Task: estimate the DFT-r2SCAN result for the lanthanum palladium silicide La₃PdSi₂ (Pnma).
Answer: number of electrons in occupied 3p states per Si atom 3.0 and occupied Si 3p band centre relative to EF -1.74 eV

Q: What does DFT-r2SCAN give for the calcium manganese arsenide CaMn₂As₂ (P3̄m1)?
A: The C11 is 113 GPa, the C12 is 38.3 GPa, the C13 is 29.1 GPa, the C33 is 108 GPa, the C44 is 41.9 GPa and the C14 is 6.5 GPa.